Simulation summary

Crystal & Symmetry & Functional & Result \\
\hline
hexagonal Ba4Pa2O9 (barium protactinium oxide) & P6_3/mmc, No. 194 & r²SCAN & conventional cell volume (Z = 2) 609.9 Å³ \\
trigonal ZrSnS2Te2 & P-3m1, No. 164 & rev-vdW-DF2 & conventional cell volume (6 atoms) 164.0 Å³ \\